When AlSiP (space group P3m1) is calculated with PET-MAD-S 1.6 (machine-learned potential), the cell volume per atom is 20.5 Å³/atom.